According to HSE06 hybrid DFT, Cu3AuIn5Sn3 in Cm, No. 8 has a unit cell volume (Z = 2) of 535.0 Å³. According to PET-OMat-S (machine-learned potential), Cd4MnSe2Te3 in Imm2 (remark: not the ground state) has a unit cell volume of 655.1 Å³ and a number of formula units Z of 2.